According to vdW-DF-cx, SnLiP (R-3m) has a total magnetic moment per atom of 0.00 μ_B/atom.
At the DFT-r2SCAN level, IrSr2SiSe6 (P2_1) shows a formation energy per atom of -1.09 eV per atom.